Calculated properties

Within PET-OMat-S (machine-learned potential), orthorhombic CoSi4Ti2Zr [Pmm2] is found to have a conventional cell volume (8 atoms) of 120.5 Å³.

Within MS-PBEl, TiTaNb2 [Pmmm] is found to have a cell volume V of 70.21 Å³ and a number of formula units Z of 1.

Within optB88-vdW, 3R-MoTe2 [R3m] is found to have a conventional cell volume (hexagonal axes, 9 atoms) of 247.4 Å³ and a volume per atom of 27.49 Å³.

Within PBEsol, rhombohedral Cd2S3SeZn2 [R3m] is found to have a cell volume V (hexagonal axes) of 544.5 Å³, a number of formula units Z of 3 and a volume per atom of 22.69 Å³.

trigonal Nb2S8TaW [P3m1] was studied in rVV10, where its conventional cell volume (12 atoms) equals 236.8 Å³.

tetragonal BiCe4IO4 [P4/mmm] was studied in r2SCAN+rVV10, where its unit-cell volume equals 215.8 Å³ and its number of formula units Z equals 1.

Within PET-MAD-S 1.6 (machine-learned potential), rhombohedral ClHNa2 [R-3m] is found to have a cell volume (hexagonal axes, 12 atoms) of 222.0 Å³.

trigonal GaIn2La3 [P-3m1] was studied in HSE06, where its cell volume equals 177.6 Å³ and its number of formula units Z equals 1.